{"compound": "InAlF₄", "space_group": "C2/c", "system": "p-type carriers", "method": "r²SCAN with spin–orbit coupling", "Seebeck coefficient at 300 K (doping 1e+18 per cm³) [μV/K]": 596, "Seebeck coefficient at 300 K (doping 1e+19 per cm³) [μV/K]": 398, "Seebeck coefficient at 300 K (doping 1e+20 per cm³) [μV/K]": 201, "Seebeck coefficient at 300 K (doping 1e+21 per cm³) [μV/K]": 41}
{"compound": "LiBaGaN₂", "space_group": "C2/m", "method": "r²SCAN shifted to the HSE06 gap", "refractive index at long wavelengths": 2.47, "electronic permittivity": 6.09, "refractive index at 589 nm": 2.73, "birefringence at long wavelengths": 0.123, "birefringence at 589 nm": 0.312, "onset of direct absorption at 1 per μm [eV]": 1.96}